Simulation summary

* Pt₂S₃Se [P2₁/m, no. 11], atomically thin sheet, N = 2 layers: rev-vdW-DF2 cleavage energy 0.37 J/m²